Simulation summary

formula	symmetry	functional	computed band gap [eV]
Pb2BiNbO6	No. 12	HSE06	2.74
Cs2Cu3InF12	No. 12	HSE06	0.00